DFT results

With r²SCAN+U, we obtain for CeGaSn2Cl8 [P-1] a saturation magnetization of 0.031 T.
Calculations on CaCeInCl₆ [P-31c, No. 163] with r²SCAN+U yield a saturation magnetization of 0.039 T.
Calculations on NaScCrCl₆ [C2/c, No. 15] with r²SCAN+U+rVV10 yield a saturation magnetization of 0.22 T.
With r²SCAN+U, we obtain for Ba₂YWO₆ [P4₂/m, No. 84] a saturation magnetization of 0.078 T.